First-principles data

hexagonal InGaO3 (space group P63/mmc), on the r2SCAN structure by HSE06 with spin-orbit coupling -> calculated band gap 3.28 eV [measured: InGaO3 (β-Ga2O3 type, C2/m): band gap = 3.3 eV (approximate)]
cubic NaCl(100)/orthorhombic Bi₂GeO₅(110) junction, coincidence cell 2 by r2SCAN+rVV10 -> work of separation per unit area 0.312 J m-2, shortest interatomic distance across the interface 2.27 Å, interface dipole barrier 0.686 eV
Sc₂Ti₂O₇ (space group C2/m) by r2SCAN, of the electrons alone, at long wavelengths -> optical birefringence 0.093, RI 2.069
Cs₂KAt₃ (space group P3̄m1) by LDA -> cell volume per atom 51.2 Å3/atom
Ba₂CuMgMo₂F₁₄ (space group C2/c) by r2SCAN+U -> crystallographic density Dx 4.92 g/cm³
Nb₃Ir (space group Pm3̄n) by revPBE+D3 -> net magnetization 0.00 μB/atom
GaGeO3 (space group P-31m), Bi on Ge's site by the study of a defect (r2SCAN, against HSE06's band edges) -> ΔEf of the defect at midgap under optimal growth conditions for its formation 2.54 eV
Ge3TeSe2 (space group P21/m) by r2SCAN+rVV10 -> cell volume per atom 24.8 Å3/atom